Computed values

Crystal	Space group	Method	Result
LaRh	Pm-3m	r2SCAN+rVV10	cell volume (Z = 1) 45.12 Å³
rhombohedral Ba4O3	R-3m, #166	rev-vdW-DF2	unit cell volume (hexagonal axes, Z = 3) 539.9 Å³
Pd2SbTe	P-6m2	DFT-r2SCAN	cell volume V (4 atoms) 85.04 Å³; volume per atom 21.26 Å³
tetragonal Ta3S2	I4/mmm, #139	r2SCAN+rVV10	unit cell volume 173.0 Å³; number of formula units Z 2; volume per atom 17.30 Å³
cubic Sr3PbF8	Pm-3m, #221	PBEsol+D3	cell volume V 190.7 Å³; number of atoms in the cell 12
tetragonal VAl2W3	P4/mmm, #123	vdW-DF3-opt2	unit cell volume 89.93 Å³; number of formula units Z 1
monoclinic InAlS3	Cm, #8	DFT-PBEsol	unit cell volume 413.1 Å³; number of atoms in the cell 20; volume per atom 20.66 Å³
B1 ZnS	-	DFT-PBEsol	unit cell volume 126.1 Å³; number of formula units Z 4
monoclinic Al3In5N4P4	Cm, #8	SevenNet-l3i5 (machine-learned potential)	cell volume 593.8 Å³; number of atoms in the cell 32
tetragonal YMnFeSi2	I-4m2, #119	SevenNet-l3i5 (machine-learned potential)	cell volume V (Z = 2) 154.7 Å³; volume per atom 15.47 Å³
hexagonal SiC	P63/mmc, #194	DFT-PBE	unit-cell volume (4 atoms) 34.13 Å³
tetragonal Nb5Sb4	I4/m, #87	MACE-MPA-0 (machine-learned potential)	volume of the unit cell 383.4 Å³; number of formula units Z 2; volume per atom 21.30 Å³
Ca2AuAs	Fm-3m	DFT (LDA)	cell volume (Z = 4) 351.5 Å³; volume per atom 21.97 Å³
tetragonal MoW2	I4/mmm, #139	SCAN	conventional cell volume (6 atoms) 92.97 Å³; volume per atom 15.50 Å³
orthorhombic Ca3GeO	Imma, #74	DFT-PBEsol	volume of the unit cell (20 atoms) 408.1 Å³
rhombohedral CrSiSe3	R-3, #148	r2SCAN+rVV10	unit-cell volume (hexagonal axes) 660.3 Å³; number of formula units Z 6
monoclinic AuCdAlS3	Cm, #8	DFT-r2SCAN	unit cell volume (12 atoms) 269.9 Å³; volume per atom 22.49 Å³
tetragonal Cr5As4	I4/m, #87	DFT-r2SCAN	volume of the conventional unit cell (Z = 2) 302.6 Å³
monoclinic Mo3ReS6Te2	Cm, #8	r2SCAN+D3(BJ)	unit cell volume (Z = 2) 475.8 Å³; volume per atom 19.82 Å³
monoclinic BiSb3Se2Te4	Cm, #8	PET-OMAD-S+D3(BJ) (machine-learned potential)	volume of the unit cell 569.9 Å³; number of formula units Z 2
Ca2BiI	R-3m	DFT-HSE06	volume of the conventional unit cell (hexagonal axes) 434.9 Å³; number of formula units Z 3
tetragonal PtAl4Ga	P4/mmm, #123	DFT-PBEsol	cell volume 105.6 Å³; number of atoms in the cell 6; volume per atom 17.59 Å³
orthorhombic K2(NO2)Cl	Pmc21, #26	HSE06+D3	volume of the unit cell (12 atoms) 226.8 Å³; volume per atom 18.90 Å³
trigonal Ga3AlAs4	P3m1, #156	DFT (LDA)	unit cell volume 177.8 Å³; number of formula units Z 1